First-principles data

Compound	Space group	Theory	Remark	Magnetic moment [μ_B/atom]
KHP2O6	C2	r²SCAN	-	0.0
Zr2MoTc3	R-3m	r²SCAN	-	0.0
Pd3Be2	I4/mmm	r²SCAN	-	0.0
Rb3Co3F14	C2/m	r2SCAN+U	the magnetic order is undecided	0.3
Ra2PdUO6	I4/m	r2SCAN+rVV10	-	0.0
Zr3Pt	Pm-3n	GGA-PBE	-	0.0
CaAuBi	P63mc	r²SCAN	-	0.0
BaGeB2O6	P1	GGA-PBE	-	0.0
HfNbSb	Pnma	r²SCAN	-	0.0
Cr2BC	Cmcm	r²SCAN	-	0.3
LuReO2N2	Cmcm	GGA-PBE	-	0.0
diamond (carbon)	-	r²SCAN	-	0.0
Ba3PdGa5	P-62m	GGA-PBEsol	-	0.0
Pd3HgPbS2	R-3m	GGA-PBEsol	-	0.0
Ruddlesden-Popper dibarium stannate	-	r²SCAN	-	0.0
Sn2As2Te5	P-3m1	r2SCAN+rVV10	-	0.0